Simulation summary

- C4H3IN2 (Pnma): rVV10 unit cell volume 520.3 Å³, number of atoms in the cell 40, volume per atom 13.01 Å³
- rhombohedral KNbO<sub>3</sub> (R3m): LDA unit cell volume (hexagonal axes) 186.5 Å³, number of atoms in the cell 15
- Ca<sub>3</sub>Al<sub>2</sub>Si<sub>3</sub>O<sub>12</sub> garnet: r2SCAN unit cell volume (Z = 8) 1659 Å³
- trigonal MgZn<sub>3</sub>O<sub>4</sub> (P3m1): rigid-ion Morse (force field) unit cell volume (8 atoms) 93.88 Å³
- triclinic Li<sub>2</sub>CaMgBr<sub>5</sub>Cl (P1): r2SCAN unit cell volume 253.7 Å³, number of atoms in the cell 10
- monoclinic Si<sub>7</sub>PH<sub>7</sub> (Pm): r2SCAN+rVV10 unit cell volume (15 atoms) 246.2 Å³
- Cs2Cd2SnTe4 (C2/m): MS0 unit cell volume (18 atoms) 699.4 Å³
- tetragonal Al<sub>2</sub>AgCuCl<sub>8</sub> (P-4): PBE unit cell volume 349.3 Å³, number of atoms in the cell 12
- tetragonal NaVO<sub>3</sub> (I4<sub>1</sub>): r2SCAN+U unit cell volume (40 atoms) 509.2 Å³
- hexagonal SrCuSb (P6<sub>3</sub>/mmc): r2SCAN unit cell volume (6 atoms) 156.7 Å³, volume per atom 26.11 Å³
- scheelite HfGeO<sub>4</sub>: PET-OMAD-S (machine-learned potential) unit cell volume (24 atoms) 245.3 Å³
- Ag2HfP2 (P-3m1): LDA unit cell volume (Z = 1) 85.99 Å³
- SnSi3 (Fmm2): PBEsol unit cell volume (16 atoms) 402.1 Å³
- monoclinic Ag<sub>4</sub>TiTe<sub>2</sub>S<sub>2</sub> (C2): HSE06 unit cell volume (18 atoms) 468.2 Å³, volume per atom 26.01 Å³
- tetragonal Cs<sub>2</sub>PuCl<sub>4</sub> (I4/mmm): r2SCAN+U unit cell volume (Z = 2) 548.4 Å³
- ZrCo2P2 (P-3m1): r2SCAN unit cell volume (Z = 1) 69.55 Å³